DFT results

At the r2SCAN meta-GGA level, VNi$_{12}$Ge$_{3}$ (P4/mmm) shows a number of 4p electrons per germanium atom in filled states of 3.1 and an occupied Ge 4p band center relative to the Fermi level of -5.14 eV.
According to r2SCAN meta-GGA, Sr$_{2}$Ca$_{3}$Ag$_{4}$ (P2$_{1}$/c) has a number of 4d electrons per silver atom in filled states of 9.9 and an occupied Ag 4d band center relative to the Fermi level of -5.06 eV.
At the r2SCAN meta-GGA level, Sr$_{2}$PdZn$_{4}$Ge$_{3}$ (P$\bar{4}$m2) shows a number of 4d electrons per palladium atom in filled states of 9.6, an occupied Pd 4d band center relative to the Fermi level of -2.97 eV, a number of 3d electrons per zinc atom in filled states of 10, an occupied Zn 3d band center relative to the Fermi level of -7.68 eV, a number of 4s electrons per germanium atom in filled states of 1.7 and an occupied Ge 4s band center relative to the Fermi level of -8.72 eV.
At the r2SCAN+rVV10 level, C$_{4}$H$_{6}$N$_{4}$O$_{4}$ (P$\bar{1}$) shows a number of 2p electrons per carbon atom in filled states of 1.8, a VBM-referenced center of mass of the occupied C 2p partial DOS of -6.73 eV, a number of 1s electrons per hydrogen atom in filled states of 0.4, a VBM-referenced center of mass of the occupied H 1s partial DOS of -8.35 eV, a number of 2p electrons per oxygen atom in filled states of 4.5 and a VBM-referenced center of mass of the occupied O 2p partial DOS of -4.37 eV.